Simulation summary

With DFT-LDA, we obtain for AgCdSn (No. 107) a cell volume (Z = 2) of 122.1 Å³.
Calculations on Y2ScN2 (No. 8) with DFT (PBEsol) yield a unit cell volume of 331.5 Å³ and a number of formula units Z of 4.